Calculated properties

Task: estimate the r²SCAN result for Ba₂Ca(BO₃)₂ [C2/m].
Answer: ratio of largest to smallest principal lattice thermal conductivity at 300 K from the phonon Boltzmann equation at the r²SCAN level 1.54, κ_lat along the lowest-conductivity axis (T = 300 K, BTE, r²SCAN) 2.13 W m⁻¹ K⁻¹, average frequency-normalised phonon broadening at 300 K at the r2SCAN level 3.2 %, largest eigenvalue of κ_lat (r2SCAN, phonon BTE, T = 300 K) 3.29 W m⁻¹ K⁻¹, κ-weighted median phonon MFP (r2SCAN, BTE, 300 K) 18.0 nm and direction-averaged phonon thermal conductivity of the isotopically pure crystal at 300 K from the Boltzmann transport equation with r2SCAN 2.67 W m⁻¹ K⁻¹